molybdenum ruthenium silicide Mo₂RuSi (Immm) / DFT-r2SCAN / Ru quadrupolar coupling constant CQ (absolute value) 91.6 MHz / highest-frequency Ru NQR line 27.4 MHz / Vzz(Si) -1.63 ×10²¹ V/m² / asymmetry parameter of the electric field gradient at Si 0.75
rubidium silver vanadium bromide Rb₂AgVBr₆ (C2/m) / r²SCAN+U+rVV10 / effective mass of holes at 5° to the a-axis 2.4 mₑ / b-axis hole mass mh,b 7.1 mₑ / mh at 5° to the (001) plane normal 19 mₑ
vanadium iridium boride V₁₅IrB₁₆ (Pmm2) / DFT-r2SCAN / volume per atom 9 Å³ per atom
lead lutetium sulfide PbLu₂S₄ (Pnma) / DFT-r2SCAN / number of electrons in occupied 3p states per S atom 4.7 / occupied S 3p band center relative to the valence band maximum -1.93 eV
zinc pyroarsenate (Zn₂As₂O₇) (C2/c), nitrogen replacing oxygen, Wyckoff position 8f (0.13, 0.5, 0.77) / r²SCAN with HSE06 band edges / N_unpaired (q = +1) 2 / N_unpaired (q = 0) 1 / N_unpaired (q = -1) 0.00
WMo₁₅ intermetallic (Pm3̄m) / HISS+SOC / density of states within about 0.4 eV of the Fermi energy 0.434 states/eV per atom
Ga2Bi2Te5 (P-3m1) / TM / density of states within about 0.2 eV of the Fermi energy 0.366 states/eV per atom
Eu₂Mn₅Al₁₂ intermetallic (R3̄m), Cu as a dilute alloying solute / DFT-r2SCAN (remark: it replaces Mn; with a chemical potential of -0.49 eV for the replaced atom) / impurity solution energy relative to its pure element -0.32 eV
Rb2CoPd2S4 (Fmmm) / r²SCAN+rVV10 / electron effective mass along [100] 0.65 mₑ / effective mass of electrons along the crystallographic c axis 1.6 mₑ / electron effective mass me* along the b direction 2.6 mₑ
K3Cu3W2S7 (P21) / DFT-HSE06 / computed Eg 0.4 eV
AuGa2 (Fm-3m) / DFT-r2SCAN / electron-phonon coupling strength 0.57 / partial λ of the lowest three phonon branches relative to λ_tot 57 % / SC transition temperature (Tc) 1.1 K / anisotropic superconducting transition temperature 1.2 K / McMillan Tc 1.4 K / Allen–Dynes Tc 1.4 K; vs lab value: electron–phonon coupling constant 0.442 (fluorite, single crystal, by McMillan's formula, from measured Tc, assuming mu* = 0.1), superconducting temperature 1.09 K (fluorite, single crystal, transition midpoint, nominal composition, minor second phase, ac magnetic susceptibility)
YAgSeS (P2₁) / DFT-r2SCAN / bulk/shear modulus ratio 2.14 / speed of sound (longitudinal) 4.37 km/s / shear wave velocity 2.35 km/s / average sound velocity 2.62 km/s / Debye temp. 273 K / κph,min 0.62 W/(m·K)